First-principles data

Ba2CaMg2 (P21/m, No. 11)
functional: r²SCAN
mean Bader basin volume (Ba): 43.4 Å³
mean Bader basin volume (Ca): 25.6 Å³
mean Bader basin volume (Mg): 51.1 Å³

Ge (110)–Ta2Co interface
functional: r2SCAN with HSE06 band edges
remark: this method failed its lab check
electron barrier: 0.53 eV
hole barrier: 0.12 eV